First-principles data

Task: estimate the GGA-PBEsol result for CsRbK2ZnSb2 [R3m].
Answer: conventional cell volume (hexagonal axes) 955.3 Å³ and number of atoms in the cell 21

Task: estimate the r²SCAN result for MgZnTi2O6 [R3].
Answer: volume of the unit cell (hexagonal axes) 306.6 Å³ and number of formula units Z 3

Q: What does GGA-PBEsol give for Ir2Ni [I4/mmm]?
A: The unit cell volume is 77.59 Å³ and the number of atoms in the cell is 6.

Q: What does r²SCAN give for Hf2ZrNi9 [P6_3/mmc]?
A: The unit cell volume is 303.8 Å³ and the number of formula units Z is 2.

Task: estimate the r2SCAN+rVV10 result for LaHCl2 [R3m].
Answer: unit cell volume (hexagonal axes, Z = 3) 271.4 Å³

Task: estimate the rev-vdW-DF2 result for NbSeTe [P-6m2].
Answer: unit cell volume 149.3 Å³ and number of formula units Z 2

Q: What does r²SCAN give for Fe5Co4Ge [R-3m]?
A: The unit-cell volume (hexagonal axes, 30 atoms) is 342.9 Å³.

Task: estimate the GGA-PBEsol result for lutetium chloride (LuCl3) [P6_3/m].
Answer: volume of the unit cell (8 atoms) 189.7 Å³ and volume per atom 23.71 Å³

Q: What does r2SCAN+U give for CsIn2PuBr6 [P1]?
A: The unit cell volume (10 atoms) is 416.3 Å³ and the volume per atom is 41.63 Å³.

Q: What does r²SCAN give for Na4Li4HfSnO8 [P-1]?
A: The unit-cell volume (18 atoms) is 212.1 Å³.

Task: estimate the r2SCAN+rVV10 result for ilmenite-type sodium manganese trichloride.
Answer: cell volume V (hexagonal axes) 680.7 Å³ and number of atoms in the cell 30

Task: estimate the r²SCAN result for Nb2Mn21C6 [Fm-3m].
Answer: cell volume V (116 atoms) 1262 Å³ and volume per atom 10.88 Å³